SrAs(10-10) (P-62m) on top of CuInS2(101) (I-42d)
functional: r2SCAN+rVV10
work of separation: 1.30 J/m²
shortest distance across: 2.70 Å
interface dipole: -2.38 eV

BaPdAg2In4 in R-3m, (10-10) surface, 6.7 Å film
functional: r2SCAN+SOC
remark: doubtful: it includes the strain energy of another functional's geometry
surface energy: 0.76 J/m²

VCr2Mn3 in P4/mmm
functional: DFT (r2SCAN)
formation energy: -0.09 eV per atom

Sr3SiO in Pnma
functional: r2SCAN+rVV10 and r2SCAN
mean electronic permittivity: 11.38

MgZr2Rh5B2 in P4/mbm
functional: DFT (r2SCAN)
interband ε2 (3 eV): 16
interband ε2 (5 eV): 12

Sc3Se3S in I4132
functional: DFT (r2SCAN)
elastic constant (C11): 137 GPa
elastic constant (C12): 26.3 GPa
elastic constant (C44): 37.8 GPa

InGaZnO4 in P2/m, N on O's site next to a vacancy of O, an ordered alloy
functional: hybrid DFT (HSE06)
remark: the host may rearrange around N_O–v_O(+4); N_O–v_O(+4) may not be converged
net spin moment (charge +4): 1 μB

Ir2B in P63/mmc, (10-10) surface
functional: DFT (r2SCAN)
surface energy: 2.13 J/m²

Mn2FeCoN4 in I-4
functional: PBEsol+DMFT
largest lasting moment of a d shell in the paramagnet: 0.841 μB
largest instantaneous moment of a d shell: 2.113 μB

PrMo2Si2C in P4/mmm
functional: r2SCAN+rVV10, from the optical spectrum
plasma energy of the free electrons: 3.92 eV

cubic PbVO3
functional: r2SCAN+U
calculated band gap: 0.00 eV

Cs4H4TeS3 in Cm
functional: hybrid DFT (HSE06)
lowest optical phonon at the zone centre (negative if imaginary): 23.64 cm⁻¹